DFT results

Q: What does hybrid DFT (HSE06) give for a neutral Sn-on-Mg antisite defect (13-fold site) in Co1 Mg6 Sn2 (space group P-62m, #189) (supercell size: 27 atoms) (remark: doubtful)?
A: The total magnetic moment per cell is 3.344 μ_B.

Task: estimate the DFT (r2SCAN) result for a Zr-for-Hf substitution (next to 1 C and 4 N) in C3 Hf8 N4 (space group C2/m, #12) (1 out of 16).
Answer: ΔE_sub -0.09 eV

Q: What does r²SCAN+rVV10 give for the (110) surface of CoNi2Sn4 (space group C2/m) (11.3 Å film)?
A: The workfunction is 4.59 eV.

Q: What does DFT (r2SCAN) give for As4 Hf2 Ni1 Pd3 Zr1 (space group Pm, #6)?
A: The Hf 5d PDOS at EF (states/eV/Hf atom) is 0.13, the Zr 4d PDOS at EF (states/eV/Zr atom) is 0.16, the Ni 3d PDOS at EF (states/eV/Ni atom) is 0.11, the Pd 4d PDOS at EF (states/eV/Pd atom) is 0.058, the As 4s PDOS at EF (states/eV/As atom) is 0.003 and the As 4p PDOS at EF (states/eV/As atom) is 0.058.